Computed values

TaNbTi (Imma) was studied in DFT-r2SCAN, where its lowest zone-center optical phonon frequency (negative if imaginary) equals 55.39 cm^-1.
Within r²SCAN + spin-orbit coupling, n-type carriers in Ba2CuO2Br (R-3m) is found to have a maximum S²σ/τ at room temperature of 14 ×10¹⁰ W/(m K² s), a maximum S²σ/τ at 600 K of 30 ×10¹⁰ W/(m K² s) and a maximum S²σ/τ at 900 K of 41 ×10¹⁰ W/(m K² s).
Within DFT-r2SCAN, TaNi4Cu (F-43m) is found to have a formation enthalpy of -0.19 eV/atom.
Ba2SrNiNb2O9 (P-3m1) was studied in DFT-r2SCAN, where its average surface energy γ_avg of the Wulff particle equals 1.06 J/m2, its Wulff area fraction of the main facet family equals 48 %, its equilibrium morphology flatness equals 1.17, its elongation of the equilibrium crystal shape equals 1, its equilibrium morphology sphericity equals 0.94 and its nanoparticle formation energy (size 5 nm) equals -2.847 eV/atom.
The (001) surface of TiWO4 (P2/m) (ending in O over Ti, O, O, Ti, O, O and W, from the bulk band edges) was studied in r²SCAN+U, where its surface EA equals 5.24 eV.
Within vdW-DF2, GdRh2Si2 (I4/mmm) is found to have a mean atomic volume of 17.9 Å³ per atom.
Within r²SCAN with HSE06 band edges, lithium incorporated on the zinc sublattice in MgZn2O3 (Imm2) (growth conditions giving the lowest defect formation energy) (remark: further charges may be stable) is found to have a formation energy for E_F in the middle of the band gap of 0.90 eV.
Within DFT-r2SCAN, Y2PdIn (P4/mmm) is found to have a real part of the relative permittivity at 633 nm of -0.24 and an imaginary part of the dielectric constant at a wavelength of 633 nm of 12.
Within DFT-r2SCAN, alpha′-Ag3In (shear strain of +5.4% between the [110] and [001] directions) (remark: without LO-TO splitting) is found to have a highest Γ-point phonon frequency of 154 cm^-1.
Oxygen incorporated on the tellurium sublattice in RuAsTe (P21/c) was studied in r²SCAN with HSE06 band edges (remark: further charges may be stable), where its charge-state transition level (2+/0) referenced to the VBM equals 0.18 eV, its charge-state transition level (2+/0) under the CBM equals 1.45 eV, its charge-state transition level (0/−) referenced to the VBM equals 1.35 eV and its charge-state transition level (0/−) under the CBM equals 0.29 eV.
Within DFT-HSE06, C5H6N2NiO6 (P-1) is found to have a calculated smallest direct gap of 4.60 eV.
Within DFT-r2SCAN, the (010) Y3Mg2Au3In surface (Amm2) (terminated by a half-occupied layer of Mg, with Au beneath) is found to have a work function φ of 3.60 eV.